First-principles data

Compound; Space group; Method; Remark; Volume of the unit cell (hexagonal axes, Z = 3) [Å³]; Volume per atom [Å³]
CdMnS2; R3m; DFT (PBE); not the ground state; 288.7; 24.06